First-principles data

[GGA-PBEsol] GdRh₂Si₂ in I4/mmm, tetragonal: spin magnetic moment of Gd = 7.01 μB